Task: estimate the PBEsol on HSE06 bands + SOC result for ZnSiN2 (zinc silicon nitride) (R3m).
Answer: μh,ab (300 K) 69.33 cm2/V·s and average μh in the strain plane at 300 K 69.33 cm2/V·s

Q: What does PBEsol on HSE06 bands + SOC give for BaAlGeH (P3m1)?
A: The μh,ab (300 K) is 200.2 cm2/V·s, the 300 K hole mobility along the crystallographic c axis is 82.99 cm2/V·s, the μp (∥ stress, 300 K) is 82.99 cm2/V·s and the μp (⊥ stress, avg., 300 K) is 200.2 cm2/V·s.